Calculated properties

monoclinic AcSe4Tl2Y in P2/m, #10 by DD-PBE0 => calculated widest band gap in the vicinity of the Fermi level 2.185 eV, calculated energy separation between the highest filled and lowest empty states 2.185 eV
rhombohedral MnS6Sc2Zr in R3, #146 by r2SCAN meta-GGA => bulk modulus divided by modulus of rigidity 2.33, longitudinal wave speed c_L 6.20 km s⁻¹, transverse wave speed c_T 3.24 km s⁻¹, mean sound speed 3.62 km s⁻¹, Debye temp. 391 K, minimum lattice thermal conductivity 0.93 W/m·K
rhombohedral HfLa2O6Sr in R3, #146 by r2SCAN meta-GGA => C11 227 GPa, C12 121 GPa, C13 68.0 GPa, C33 119 GPa, C44 48.5 GPa, C14 2.1 GPa
monoclinic CrO4Ta in P2/m, #10 by r2SCAN+U => formation enthalpy -2.79 eV/atom
cubic BaHfO6SrZr in F-43m, #216 by r2SCAN meta-GGA => electron band mass 0.54 m_e
CaAl2Si3O10·3H2O in Cc by r2SCAN meta-GGA => splitting of the top two valence bands 0.00 eV
GaGeMg4Pt2, (11-20)-oriented slab, about 11 Å thick, orientation given in the ordered crystal's axes, with silver in place of the outermost magnesium by HISS (remark: doubtful) => density of states within about 0.2 eV of the Fermi energy 0.392 states/eV per atom
triclinic La2Mo2O9 in P1, #1, electrons as charge carriers by r2SCAN + SOC (remark: The electrons are so heavy that they may hop rather than move in bands, which the calculation assumes) => 300 K Seebeck coefficient when doped to 1e+18 carriers per cubic centimeter -721 μV/K, 300 K Seebeck coefficient when doped to 1e+19 carriers per cubic centimeter -522 μV/K, 300 K Seebeck coefficient when doped to 1e+20 carriers per cubic centimeter -323 μV/K, 300 K Seebeck coefficient when doped to 1e+21 carriers per cubic centimeter -117 μV/K
tetragonal FePt2 (101) in I41/amd, #141, 7.6 Å thick film by GGA-PBEsol => density of states within about 0.2 eV of the Fermi energy 1.032 states/eV per atom, spin polarization P close to the Fermi level -27.34 %, maximum spin magnetic moment on a single atom 3.176 Bohr magnetons
SnGe3Se4 in Pm by rVV10 => cell volume per atom 25.9 Å³/atom
tetragonal AgHgI4Li in I-4, #82 by r2SCAN+rVV10 => mean atoms-in-molecules (AIM) charge on Li 0.89 e, mean atoms-in-molecules (AIM) charge on Ag 0.33 e, mean atoms-in-molecules (AIM) charge on Hg 0.45 e, mean atoms-in-molecules (AIM) charge on I -0.42 e
MnRuNiGa in F-43m, (110) surface, 4.1 Å film by GGA-PBEsol => magnetic moment per atom 0.86 Bohr magnetons per atom
orthorhombic Ba3Sn3Zn2 in Cmcm, #63 by r2SCAN meta-GGA => L* value 79, CIELAB a* (+ red, − green) -1, CIE b* -2, chroma (C*_ab) 2
rhombohedral AgBiP2Se6 in R-3, #148, self-localized hole by r2SCAN+rVV10 => polaron binding energy 0.09 eV, energy level above the valence band maximum 0.35 eV, structural distortion energy ΔE_dist 0.26 eV
AuSb in Fm-3m, (100) surface by r2SCAN meta-GGA => WF 4.59 eV
monoclinic Bi2Mo3O12 in C2/c, #15 by r2SCAN meta-GGA => Fröhlich coupling constant α for holes 3.78, hole polaron binding energy 187 meV, polaronic hole mass 3.8 m_e, average LO phonon energy 47 meV
LuAM (Al2Lu4O9) by r2SCAN + SOC => valence-band spin splitting Δ_v 0.00 meV, valence-band spin-splitting constant 0.00 eV Å, conduction-band spin splitting 0.00 meV, linear spin-splitting coefficient of the conduction band 0.00 eV Å
triclinic AgF9Te2 in P-1, #2 by r2SCAN meta-GGA => 4d orbital population per Ag atom (occupied states) 10, centroid of the occupied Ag 4d PDOS (E_VBM = 0) -0.25 eV, 5s orbital population per Te atom (occupied states) 1.6, centroid of the occupied Te 5s PDOS (E_VBM = 0) -8.39 eV, 5p orbital population per Te atom (occupied states) 1.5, centroid of the occupied Te 5p PDOS (E_VBM = 0) -5.41 eV
BaTeS2 in P4mm by r2SCAN meta-GGA => density of states within about 0.4 eV of the Fermi energy 0.149 states/eV per atom, highest Γ-point phonon frequency of the simulation cell 251.0 1/cm
Sr11InSb9 in Iba2 by r2SCAN+rVV10 => barrier height for polarisation switching, upper bound 100 meV atom⁻¹, upper bound on the polar well depth 100 meV atom⁻¹, upper bound on the ideal switching field 46.7 MV/cm, total-energy difference E(nonpolar reference) − E(polar) 100 meV atom⁻¹
monoclinic N6ScY5 in C2/m, #12 by r2SCAN meta-GGA => m_n* at 34° to the bc-plane normal 0.23 m_e, m_e* along b 0.23 m_e, effective electron mass at 34° to the c direction 0.25 m_e
K3Cu(CN)4 in R3c by r2SCAN meta-GGA => largest ω_LO among the polar modes 2143 1/cm
tetragonal Bi2In in I4/mmm, #139 by r2SCAN+rVV10 => minimum Bi–Bi interatomic distance 3.11 Å, In–Bi nearest-neighbor distance 3.22 Å
AlPO4 in C2 by HSE06 hybrid DFT => calculated direct gap E_g^dir 7.56 eV
Mg2Hf3Pt3 in P63/mcm by r2SCAN meta-GGA => cell volume per atom 18.3 Å³/atom
KxAg1−xNbO3 (x = 0.5)–potassium niobate heterointerface, coherently strained to (001)-oriented KNbO3 by a dielectric-dependent hybrid + SOC => valence band offset E_v(K0.5Ag0.5NbO3) − E_v(KNbO3) 0.259 eV, calculated energy gap of K0.5Ag0.5NbO3 2.712 eV, calculated energy gap of KNbO3 2.889 eV
trigonal INiO6Rb in P312, #149, at 6 gigapascals by HSE06+BSE => strong-absorption onset (α = 10 μm⁻¹) 2.680 eV
rhombohedral AgCl6LiSn2 in R3, #146 by r2SCAN+rVV10 => cell volume per atom 26.0 Å³/atom
Ti2Co in Cmcm by r2SCAN meta-GGA => abs. cross section per particle volume (small sphere in water, 400–700 nm) 11 μm²/μm³, abs. cross section per particle volume (small sphere in water, 700–1350 nm) 4.4 μm²/μm³
orthorhombic Co5Pt6Si in Cmmm, #65 by EV93 => magnetic moment per atom 0.95 Bohr magnetons per atom
monoclinic Hf3S5Se in Cm, #8 by rVV10 => formation enthalpy -1.63 eV/atom
orthorhombic FNbO2 in Ima2, #46, electrons as charge carriers by HSE06 + SOC => (S²σ/τ)_max at T = 300 K 15 ×10¹⁰ W/(m K² s), (S²σ/τ)_max at T = 600 K 30 ×10¹⁰ W/(m K² s), (S²σ/τ)_max at T = 900 K 48 ×10¹⁰ W/(m K² s)